Simulation summary

According to DFT-PBE, CLYC (Cs$_2$LiYCl$_6$) has a cell volume of 1208 Å³ and a number of atoms in the cell of 40. At the DFT-r2SCAN level, Si$_5$C$_3$ (space group P-43m) shows a conventional cell volume of 100.2 Å³ and a number of atoms in the cell of 8. At the DFT-PBEsol level, wurtzite MgTe (space group P63mc) shows a unit cell volume (4 atoms) of 133.6 Å³. At the DFT-r2SCAN level, BeGePSb (space group Cc) shows a unit cell volume of 336.9 Å³ and a number of atoms in the cell of 16.